Computed values

CoNi₂Sn₈ (space group P1̄)
functional: MACE-MPA-0 (machine-learned potential)
conventional cell volume (11 atoms): 243.5 Å³
volume per atom: 22.13 Å³